According to r²SCAN+U, monoclinic LuCr₄Cm₃O₁₂ (Pm, monoclinic) has a net moment of 0.00 μB per formula unit.

At the r²SCAN level, Pd4Cu3As (I4/mmm) shows an absorption of a small sphere in water (400 to 700 nm) of 20 μm²/μm³ and an absorption of a small sphere in water (700 to 1350 nm) of 4.7 μm²/μm³.